First-principles data

Formula; Symmetry; Functional; Bader volume averaged over Rb sites [Å³]; Bader volume averaged over Al sites [Å³]; Bader volume averaged over Th sites [Å³]; Bader volume averaged over Te sites [Å³]
RbAlThTe4; P21/m; r2SCAN+rVV10; 30.1; 7.5; 24.6; 48.0